velikite (SnHgCu2S4) was studied in r²SCAN, where its vib. entropy (50 K) equals 48.0 J/(mol K), its vib. entropy (100 K) equals 112.0 J/(mol K), its vib. entropy (200 K) equals 213.6 J/(mol K), its vib. entropy (298 K) equals 284.8 J/(mol K), its vib. entropy (600 K) equals 418.4 J/(mol K) and its vib. entropy (1000 K) equals 518.4 J/(mol K).